Calculated properties

Formula  Space group  Case  Method  Remark  Result
tetragonal AgCuMg2Sb2  No. 115  -  PET-OMAD-S (machine-learned potential)  -  average volume per atom 21 Å³ per atom
trigonal PtRu2  No. 164  -  DFT (r2SCAN)  -  imaginary dielectric function ε_2 (interband only) at 3 eV 21; imaginary dielectric function ε_2 (interband only) at 5 eV 5.8
monoclinic MoSnO2  No. 13  -  r2SCAN+U  -  electric field gradient V_zz at Sn 13.2 ×10²¹ V/m²; asymmetry parameter η of the Sn EFG tensor 0.09; electric field gradient V_zz at Mo 3.87 ×10²¹ V/m²; asymmetry parameter η of the Mo EFG tensor 0.22; size of the Mo NMR quadrupolar coupling C_Q 2.06 MHz; highest NQR transition frequency for Mo 0.611 MHz
monoclinic MgSbO2F  No. 11  ε_[001] = +2%, uniaxial  r2SCAN+rVV10+SOC  -  average volume per atom 13 Å³ per atom
monoclinic ZrBa2Li2Se3S2  No. 12  -  DFT (PBEsol)  doubtful: the cell and its end members may not have kept one structure  mixing energy relative to Li2Ba2ZrS5 and Li2Ba2ZrSe5 in the C2/m structure 14.29 meV/atom
a-Ti0.56Zr0.44O2  -  -  r2SCAN+rVV10  a learned potential made the glass  vibrational specific heat (harmonic, T = 500 K) 0.668 J/g·K; vibrational specific heat (harmonic, T = 600 K) 0.693 J/g·K
In2VTe4  P-3m1  -  r2SCAN+rVV10  -  conduction-band effective mass 0.37 m₀
tetragonal TaRhSr2O6  No. 87  vacant Ta site (Va(Ta))  r2SCAN with HSE06 band edges  further charges may be stable  ε(5-/4-) − E_v 1.62 eV; E_c − ε(5-/4-) 1.40 eV
C10H8ClMnN3O2  P-1  -  r2SCAN+rVV10  -  maximum spin moment within an atomic sphere 4.20 μB
SrPd(SeO3)2  C2/c  -  DFT (r2SCAN)  -  high-frequency relative permittivity 3.71; ionic permittivity 3.63; index of refraction (n) 1.93; linear birefringence 0.357; normal-incidence reflectivity from ε_∞ 0.100; electronic polarizability α_e 18.0 Å³ per formula unit
triclinic C17H17BrO4  No. 2  -  r2SCAN+rVV10  -  occupation n_2p per C atom 2.7; occupied C 2p band center relative to the valence band maximum -4.77 eV; occupation n_1s per H atom 0.7; occupied H 1s band center relative to the valence band maximum -5.21 eV; occupation n_2p per O atom 4.4; occupied O 2p band center relative to the valence band maximum -3.81 eV
BaCuO2  P3121  -  r2SCAN+U  -  convex hull distance ΔE_hull 86 meV/atom; density 5.86 g/cm^3